SiZrO4 in I-4m2, tetragonal by rigid-ion Morse (force field) (remark: doubtful: it relaxed to a cell whose proportions differ from the given one's by over 8%) -> unit cell volume (Z = 2) 140.9 Å³